DFT results

According to r2SCAN meta-GGA, yttrium tantalum nitride (YTaN₂) in R3̄m, rhombohedral has an energy above the ground-state hull of 110 meV/atom, a cohesive energy E_c of 6.96 eV atom⁻¹, a DOS at E_F of 0.32 per eV per atom, a bare linear specific-heat coefficient γ_b of 3.04 mJ/(mol K²), a mass density of 10.17 g cm⁻³ and a formation energy with SOC of -1.544 eV atom⁻¹.
At the r2SCAN meta-GGA level, BaZn3 in Cmcm shows an energy above the ground-state hull of 18 meV/atom, a cohesive energy E_c of 1.84 eV atom⁻¹, a DOS at E_F of 0.51 per eV per atom, a bare linear specific-heat coefficient γ_b of 4.84 mJ/(mol K²) and a mass density of 5.81 g cm⁻³.
According to r2SCAN meta-GGA, the Ta-Re-Be compound Ta₂ReBe₂ in P4/mbm, tetragonal has an energy above the ground-state hull of 0.0 meV/atom, a cohesive energy E_c of 6.66 eV atom⁻¹, a DOS at E_F of 0.29 per eV per atom, a bare linear specific-heat coefficient γ_b of 3.40 mJ/(mol K²), a mass density of 14.44 g cm⁻³ and a formation energy with SOC of -0.459 eV atom⁻¹.
According to r2SCAN meta-GGA, magnesium palladium silicide (Mg₃Pd₇Si₄) in C2/m, monoclinic has an energy above the ground-state hull of 49 meV/atom, a cohesive energy E_c of 4.37 eV atom⁻¹, a DOS at E_F of 0.31 per eV per atom, a bare linear specific-heat coefficient γ_b of 10.4 mJ/(mol K²) and a mass density of 7.04 g cm⁻³.
According to r2SCAN meta-GGA, MgTa2Rh3 in P4/mmm has an energy above the ground-state hull of 54 meV/atom, a cohesive energy E_c of 6.20 eV atom⁻¹, a DOS at E_F of 0.71 per eV per atom, a bare linear specific-heat coefficient γ_b of 10.02 mJ/(mol K²), a mass density of 12.42 g cm⁻³ and a formation energy with SOC of -0.543 eV atom⁻¹.
According to r2SCAN meta-GGA, titanium aluminum antimonide (Ti₂AlSb₃) in P4̄m2, tetragonal has an energy above the ground-state hull of 57 meV/atom, a cohesive energy E_c of 3.84 eV atom⁻¹, a DOS at E_F of 0.43 per eV per atom, a bare linear specific-heat coefficient γ_b of 6.18 mJ/(mol K²), a mass density of 6.64 g cm⁻³ and a formation energy with SOC of -0.410 eV atom⁻¹.
At the r2SCAN meta-GGA level, the Nb-Ni-Al compound NbNi₄Al₃ in R3̄m, rhombohedral shows an energy above the ground-state hull of 54 meV/atom, a cohesive energy E_c of 5.00 eV atom⁻¹, a DOS at E_F of 0.58 per eV per atom, a bare linear specific-heat coefficient γ_b of 11.04 mJ/(mol K²) and a mass density of 6.77 g cm⁻³.
According to r2SCAN meta-GGA, the Sc-Rh-Zn compound Sc₂Rh₂Zn in Immm, orthorhombic has an energy above the ground-state hull of 95 meV/atom, a cohesive energy E_c of 4.90 eV atom⁻¹, a DOS at E_F of 0.52 per eV per atom, a bare linear specific-heat coefficient γ_b of 6.15 mJ/(mol K²) and a mass density of 6.95 g cm⁻³.